Calculated properties

Compound	Symmetry	System	Theory	Remark	Result
Mn6 O8 Si1	I4̄	-	r²SCAN+U	-	density 4.12 g/cm³; energy above competing phases 180 meV/atom
CoRh4Zn2Ge	P4/mmm	-	r²SCAN	-	field gradient Vzz (Ge) 0.35 ×10²¹ V/m²; field gradient's asymmetry (Ge) 0.00; quadrupole coupling size (Ge) 1.65 MHz; highest NQR line (Ge) 0.275 MHz
Ag1 Cl3 Pb1	Cm	-	r²SCAN+rVV10 shifted to the HSE06 gap	-	onset of direct absorption at 1 per μm 4.03 eV; calculated onset above band gap 0.15 eV; onset of direct absorption at 10 per μm 4.12 eV; direct absorption at 589 nm 0.00 per μm; efficiency of an ideal solar cell 0.5 μm thick by direct absorption 0.0 %
Ga1 N6 P3	P2₁2₁2₁	-	r²SCAN+rVV10	-	net moment 0.00 μB/atom
BaCa2(AsO4)2	R-3	-	r²SCAN	-	gap slope with pressure 62.0 meV/GPa; calculated gap slope with log volume -5.46 eV; hydrostatic bulk modulus 88.1 GPa
La1 Mg1 Sc1 Zn1	P4mm	-	r²SCAN	-	absorption of a small sphere in water (400 to 700 nm) 21 μm²/μm³; absorption of a small sphere in water (700 to 1350 nm) 4.8 μm²/μm³
Br1 H1 I1 Sc1	R3m	-	LDA	without LO-TO splitting	top optical phonon 1008 cm-1
Nb4V2Mo3	P-3m1	(10-10) surface, 7.8 Å film	r²SCAN	-	work function 3.83 eV
C₄H₈N₁₀O₈	P1̄	(001) biaxial strain, ε = -3%	HSE06+D3(BJ)	-	calculated smallest direct gap 3.820 eV
O5 Te2	P2₁	-	r²SCAN	-	switching barrier upper bound 621 meV/atom; polar well depth upper bound 61.2 meV/atom; ideal switching field upper bound 638 MV/cm; non-polar reference's energy above the crystal 61.2 meV/atom
Ca1 Mo1 O6 Y2	P1	-	r²SCAN+U	-	volume 13.7 Å³/atom
Nb4CS5	C2/m	-	r²SCAN	-	mean interband ε2 from 800 to 2500 nm 10
Bi3S4	C2/m	-	r²SCAN+rVV10	-	colour CIELAB (L*) 69; colour CIELAB (a*) 1; colour CIELAB (b*) -6; colour CIELAB (C*) 6
Na2 Ni3 O5	P1̄	-	r²SCAN+U	-	density 5.20 g/cm³; energy above competing phases 109 meV/atom
B6 Sc2 Zn1	Pbam	-	r²SCAN	-	nearest neighbours (B–B) 1.69 Å; nearest neighbours (Zn–B) 2.28 Å; nearest neighbours (Sc–B) 2.47 Å
WB2	R-3m	(10-11) surface, 12.3 Å film	r²SCAN	-	mean distance to the nearest neighbour 1.914 Å; distance between the film's outermost nuclei 10.45 Å; shortest distance between two atoms 1.682 Å